Simulation summary

## Os2La2I (P63/mmc, #194)
r²SCAN+rVV10 results
net moment: 0.0 μB/atom

## Rb4AsTe4 (P3)
r²SCAN+rVV10 results
net moment: 0.0 μB/atom

## Y3CI3 (P21/m, #11)
r²SCAN+rVV10 results
net moment: 0.0 μB/atom

## VCuS3 (Pnma, #62)
DFT (r2SCAN) results
net moment: 0.0 μB/atom

## AgFe (P4/mmm, #123)
DFT (PBE) results
net moment: 1.4 μB/atom

## TiFeI4 (P-3m1, #164)
r²SCAN+U+rVV10 results
net moment: 0.0 μB/atom

## RhTiGe (F-43m, #216)
DFT (r2SCAN) results
net moment: 0.3 μB/atom

## Gd3Bi (Pm-3m)
DFT (r2SCAN) results
net moment: 6.2 μB/atom

## CdCa3S4 (Pmmm, #47)
r²SCAN+rVV10 results
net moment: 0.0 μB/atom

## CaGeB (P-6m2)
DFT (r2SCAN) results
net moment: 0.0 μB/atom

## spinel cobalt ferrite (Fd-3m, #227)
DFT (r2SCAN) results
net moment: 1.0 μB/atom
measured: saturation moment per atom = 0.529 μB (spinel)

## strontium metatantalate (P4/mmm, #123)
DFT (PBEsol) results
net moment: 0.0 μB/atom

## Li2CdSiO4 (I-42m)
DFT (r2SCAN) results
net moment: 0.0 μB/atom

## NiFeTi2Sb2 (R3m, #160)
DFT (r2SCAN) results
net moment: 0.0 μB/atom

## strontium hydride iodide (P4/nmm, #129)
DFT (r2SCAN) results
net moment: 0.0 μB/atom

## MoSe2 (C2/m)
HSE06+D3 results
net moment: 0.0 μB/atom

## Cu3Na3P2 (R-3m, #166)
r²SCAN+rVV10 results
net moment: 0.0 μB/atom

## BeBaCl4 (I41/a, #88)
DFT (r2SCAN) results
net moment: 0.0 μB/atom

## TiMgN2 (P3m1, #156)
DFT (PBE) results
net moment: 0.0 μB/atom

## ordered Na0.5Li0.5Pd (P-6m2, #187)
DFT (r2SCAN) results
net moment: 0.0 μB/atom

## TaInSe2 (P-6m2, #187)
r²SCAN+rVV10 results
net moment: 0.0 μB/atom

## Ba3Sr2F10 (R-3m)
DFT (r2SCAN) results
net moment: 0.0 μB/atom

## Y2RbSbS5 (P3, #143)
r²SCAN+rVV10 results
net moment: 0.0 μB/atom

## OsGe4P4 (P1, #1)
DFT (r2SCAN) results
net moment: 0.0 μB/atom

## Fe2Sr3Si3O12 (Ia-3d, #230)
DFT (r2SCAN) results
net moment: 0.0 μB/atom

## Th2CuSi3 (P-6m2)
DFT (PBEsol) results
net moment: 0.0 μB/atom

## CoTeSeCl2 (Cm, #8)
r²SCAN+rVV10 results
net moment: 0.1 μB/atom

## Al2MgGe2 (P-3m1, #164)
DFT (r2SCAN) results
net moment: 0.0 μB/atom

## RhFeBaNaO6 (R3, #146)
r²SCAN+U results
remark: the magnetic order is undecided
net moment: 0.0 μB/atom

## Y4PSe3 (I4/mmm, #139)
DFT (r2SCAN) results
net moment: 0.0 μB/atom

## FeGe2I6 (C2/m, #12)
r²SCAN+rVV10 results
net moment: 0.4 μB/atom

## Hf5Re2 (P63/mmc)
DFT (r2SCAN) results
net moment: 0.0 μB/atom